Simulation summary

crystal & case & functional & total energy per atom referenced to zero strain [meV per atom] & mean in-plane stress (negative in compression) [GPa] \\
\hline
tungsten & -1% biaxial strain in the (001) plane & GFN1-xTB (tight binding) & 4.594 & -4.280 \\